Computed values

We ran rev-vdW-DF2 on V3S2Te4 (space group P3m1, #156) and found that its mass density is 5.955 g/cc, its average distance from each atom to its closest neighbor is 2.589 Å, its lattice parameter a is 3.417 Å, its c lattice constant is 20.06 Å and its ⟨d⟩ from the V site to its 6 NNs is 2.591 Å.
We ran DFT-PBEsol on AlB4N5 (space group I-4m2, #119) and found that its min. optical phonon freq. at Γ (imag. as negative) is 243.5 cm⁻¹, its orientationally averaged electronic relative permittivity ε_r,∞ is 4.791, its isotropic average of the lattice thermal conductivity tensor at 300 K is 243.1 W/(m K), its phonon thermal conductivity perpendicular to the c-axis at 300 K is 298.4 W/(m K), its direction-averaged lattice contribution to the thermal conductivity at 300 K with every element isotopically pure is 281.8 W/(m K) and its orientationally averaged refractive index in the long-wavelength limit is 2.189.
We ran DFT-r2SCAN on Sr2Mg12Ga7 (space group P-3, #147) and found that its closest Mg–Ga contact distance is 2.78 Å and its closest Sr–Ga contact distance is 3.39 Å.
We ran DFT-HSE06 on GaAlIn3BAs6 (space group Cm, #8) and found that its harmonic average of the effective mass of holes over crystal directions is 0.137 m0 and its mixing energy relative to GaAl4BAs6 and GaIn4BAs6 in the Cm structure is -13.46 meV/atom.
When AlTeBr7 (space group Pc, #7) is calculated with r²SCAN+rVV10, the calculated E_g is 2.89 eV.
We ran DFT (LDA) on Cu4Ni2Sn3Sb3 (space group R32, #155) (+3% biaxial (11-20) strain at constant perpendicular cell length) and found that its calculated E_g is 0.00 eV.
When K3TlTe4 (space group Immm, #71) is calculated with r²SCAN+rVV10, the formation enthalpy is -0.74 eV per atom.
We ran r²SCAN with HSE06's shift on a-Al32.7Mg6.1Si2O59.2 (remark: a learned potential made the glass) and found that its calculated Tauc gap is 5.413 eV and its refractive index at a wavelength of 633 nm is 1.651.
We ran HSE06@PBE on double perovskite Ba2CdWO6 and found that its calculated min. direct gap is 5.119 eV.
When Cs3KBeBi2 (space group R3m, #160) is calculated with HLE16, the harmonic average of the effective mass of holes over crystal directions is 2.649 m0.
When Rb2TcH9 (space group P-62m) is calculated with DFT-r2SCAN, the bulk elastic modulus is 17 GPa.
When a neutral Ge-on-Te antisite in Ba4GeTeI2 (space group P2/m) (32-atom cell, from the pure elements) is calculated with PET-OMat-S (machine-learned potential), the formation enthalpy is 3.14 eV.
We ran DFT (LDA) on TaPtIn (space group F-43m, #216) and found that its calculated min. direct gap is 0.996 eV.
We ran DFT-r2SCAN on La4Ni3Cu (space group Pmm2, #25) and found that its closest Ni–Cu contact distance is 2.65 Å, its NN Ni–Ni separation is 2.72 Å, its closest La–Ni contact distance is 2.91 Å and its closest La–Cu contact distance is 2.97 Å.
When Na3Dy2YTe6 (space group C2/m) is calculated with DFT-HSE06 (remark: 4f levels left out), the calculated minimum direct band gap is 2.46 eV, the calculated E_g (with SOC) is 1.49 eV and the calculated smallest direct gap including spin–orbit coupling (SOC) is 2.33 eV.
We ran r²SCAN+U on Ti2(SO4)3 (space group P-1, #2) and found that its titanium phonon band centre is 287 cm⁻¹, its sulfur phonon band centre is 696 cm⁻¹ and its oxygen phonon band centre is 511 cm⁻¹.
When Hf2Te(20-1) (space group C2/m, #12) (terminated by Te over Hf and Hf) is calculated with DFT-r2SCAN, the azimuthally averaged tensile surface stress is -0.1 N/m.
When C7H12O10PbS (space group P-1) is calculated with r²SCAN+rVV10, the atomic volume is 9.5 Å³ per atom.
We ran DFT-PBEsol on Au3AlSbP (space group P21/m, #11) and found that its ⟨d⟩ from the P site to its 12 NNs is 3.154 Å.
When Tm5Ni2In4 (space group Pbam, #55) is calculated with DFT-r2SCAN, the In 5p PDOS per atom integrated over occupied states is 2.3 and the occupied In 5p band center relative to the Fermi level is -2.41 eV.
When the 121Sb Mössbauer spectrum of Mn6SbO12 (space group R-3) is calculated with DFT-r2SCAN, the Sb Mössbauer shift δ (w.r.t. InSb) is 7.87 mm/s, the Sb Mössbauer quadrupole coupling constant e²qQ is -0.89 mm/s, the V_zz(Sb) is 2.03 ×10²¹ V/m² and the η_Q(Sb) is 0.00.
When InAlS3 (space group Cmc21, #36) is calculated with r²SCAN and r²SCAN+rVV10 (remark: signs depend on the cell's orientation), the purely electronic Pockels coefficient r33 is -0.80 pm/V, the purely electronic Pockels coefficient r23 is 0.08 pm/V, the purely electronic Pockels coefficient r51 is 0.21 pm/V, the purely electronic Pockels coefficient r13 is 0.24 pm/V and the purely electronic Pockels coefficient r42 is 0.06 pm/V.
We ran DD-RSH-CAM on Rh substituting for Al in corundum (Al2O3) (remark: further charges may be stable) and found that its transition level ε(+1/0) measured from the VBM is 2.54 eV, its transition level ε(+1/0) measured down from the CBM is 7.52 eV, its transition level ε(0/-1) measured from the VBM is 6.41 eV, its transition level ε(0/-1) measured down from the CBM is 3.64 eV, its transition level ε(-1/-2) measured from the VBM is 7.28 eV and its transition level ε(-1/-2) measured down from the CBM is 2.77 eV.
When Tl3Pu3TiS8 (space group R-3m, #166) is calculated with r²SCAN+rVV10, the electron effective mass m_n* (density of states) is 0.72 m0, the N_c at 300 K is 1.5e+19 per cm³, the energy offset of the next same-spin conduction band is 0.23 eV, the effective mass (holes) is 2.2 m0, the density-of-states mass m_d* for holes is 2.4 m0 and the valence band effective density of states N_v at 300 K is 9.5e+19 per cm³.
We ran r²SCAN+U on KNa2CrO4 (space group I222, #23) and found that its spacing between the uppermost valence band and the next one of like spin is 2.35 eV.
We ran r²SCAN+rVV10 on Rb3K2AuP2 (space group R-3m, #166) and found that its hole effective mass in the ab plane is 3.0 m0 and its m_h* (∥ c) is 1.5 m0.
When LaAs3O9 (space group C2221, #20) is calculated with DFT-r2SCAN, the closest As–O contact distance is 1.63 Å and the closest La–O contact distance is 2.42 Å.
We ran r²SCAN+rVV10 with HSE06 band edges on As substituting for S in Zn2P2S6 (space group C2/m, #12) (lattice site 8j, frac. coords. 0.25 0.33 0.25, grown under conditions where the defect forms most readily) (remark: further charges may be stable) and found that its defect formation energy with E_F halfway between the VBM and CBM is 1.30 eV.
When ScCu2Zn (space group Fm-3m, #225) is calculated with RPA@r²SCAN (remark: doubtful: it includes the strain energy of another functional's geometry), the formation enthalpy is -0.25 eV per atom.
We ran r²SCAN with HSE06 band edges on an O monovacancy in Mg2Ti3O8 (space group P63mc, #186) (6c site (0.16, 0.84, 0.27)) (remark: further charges may be stable) and found that its transition level ε(+2/+1) measured from the VBM is 3.38 eV and its transition level ε(+2/+1) measured down from the CBM is 1.01 eV.
We ran DFT-r2SCAN on Zr substituting for V in VPd3 (space group Pm-3m) (1 in 8) (remark: not the ground state) and found that its N(E) within ~0.4 eV of E_F is 0.782 states/eV per atom, its near-E_F spin polarization is 60.39 %, its net spin magnetic moment per cell is 10.5 μ_B and its highest spin moment of any atom is 1.786 μ_B.
We ran DFT-r2SCAN on ordered Hg0.375Zn0.625S0.75Se0.25 (space group P3m1, #156) ((0001)-plane biaxial strain: -1.6%) and found that its E(ε) − E(0) is 4.176 meV/atom and its mean in-plane stress (negative in compression) is -1.809 GPa.